DFT results

## Sm2O2CN2 (P-3m1, #164), Sm self-interstitial (Sm_{i})
r2SCAN with HSE06 band edges results
remark: further charges may be stable
zero phonon line (hole capture at charge +2): 2.72 eV
relaxation energy (hole capture at charge +2): 1.36 eV
mean phonon energy (hole capture at charge +2): 32 meV
lower bound on the Huang Rhys factor (hole capture at charge +2): 43.1
classical barrier to nonradiative capture (hole capture at charge +2): 0.34 eV
emission peak if radiative (hole capture at charge +2): 1.36 eV

## xenotime-type holmium arsenate, O self-interstitial (O_{i})
r2SCAN with HSE06 band edges results
zero phonon line (hole capture at charge -1): 3.10 eV
relaxation energy (hole capture at charge -1): 2.07 eV
mean phonon energy (hole capture at charge -1): 32 meV
lower bound on the Huang Rhys factor (hole capture at charge -1): 64.5
classical barrier to nonradiative capture (hole capture at charge -1): 0.13 eV
emission peak if radiative (hole capture at charge -1): 1.03 eV

## Al2 Bi1 Sb1 (I$\bar{4}$2d), bismuth antisite on the aluminum site
r2SCAN+rVV10 with HSE06 band edges results
remark: further charges may be stable
zero phonon line (electron capture at charge +1): 0.75 eV
relaxation energy (electron capture at charge +1): 0.09 eV
emission peak if radiative (electron capture at charge +1): 0.67 eV
emission width at 300 K (electron capture at charge +1): 0.16 eV

## calcium metavanadate (C2/m, #12), Mo replacing vanadium (Mo_{V})
r2SCAN with HSE06 band edges results
remark: further charges may be stable
zero phonon line (hole capture at charge 0): 3.32 eV
relaxation energy (hole capture at charge 0): 0.48 eV
mean phonon energy (hole capture at charge 0): 92 meV
emission peak if radiative (hole capture at charge 0): 2.85 eV

## magnesium oxide (Fm-3m, #225), N replacing O (N_{O})
hybrid DFT (HSE06) results
zero phonon line (electron capture at charge 0): 4.08 eV
relaxation energy (electron capture at charge 0): 1.31 eV
mean phonon energy (electron capture at charge 0): 71 meV
lower bound on the Huang Rhys factor (electron capture at charge 0): 18.3
classical barrier to nonradiative capture (electron capture at charge 0): 1.47 eV
emission peak if radiative (electron capture at charge 0): 2.77 eV

## zircon-type yttrium phosphate, O self-interstitial (O_{i})
r2SCAN with HSE06 band edges results
zero phonon line (electron capture at charge 0): 4.08 eV
relaxation energy (electron capture at charge 0): 3.68 eV

## tungsten oxytetrabromide (I4, #79), N replacing O (N_{O})
r2SCAN+rVV10 with HSE06 band edges results
remark: further charges may be stable
zero phonon line (electron capture at charge 0): 1.00 eV
relaxation energy (electron capture at charge 0): 0.61 eV
mean phonon energy (electron capture at charge 0): 23 meV
lower bound on the Huang Rhys factor (electron capture at charge 0): 26.5
classical barrier to nonradiative capture (electron capture at charge 0): 0.06 eV

## chalcopyrite magnesium germanium arsenide, missing As atom (V_{As})
hybrid DFT (HSE06) results
zero phonon line (electron capture at charge 0): 0.91 eV
relaxation energy (electron capture at charge 0): 0.22 eV
mean phonon energy (electron capture at charge 0): 22 meV
lower bound on the Huang Rhys factor (electron capture at charge 0): 10.3
classical barrier to nonradiative capture (electron capture at charge 0): 0.53 eV
emission peak if radiative (electron capture at charge 0): 0.69 eV